Calculated properties

[r²SCAN] Rh6BSb2 (space group C2/m, #12): states at Fermi level with spin-orbit coupling = 0.69 per eV per atom
[r²SCAN] Cs6Br5Cl (space group P-62m, #189): density = 3.571 g/cm³, mean distance to the nearest neighbour = 3.593 Å, lattice constant a = 8.664 Å, lattice constant c = 8.817 Å, mean distance from Cl to its 6 nearest neighbours = 3.557 Å, mean distance from Br to its 6 nearest neighbours = 3.649 Å
[r²SCAN] Co2PdPt5 (space group I4/mmm), -1.2% uniaxial strain along [001]: magnetic moment = 0.8 μB/atom
[r2SCAN+rVV10] VTc (110)/α-W (110), coincidence cell 2: work of separation = 5.86 J/m², shortest distance across = 2.50 Å, contact potential = -0.199 eV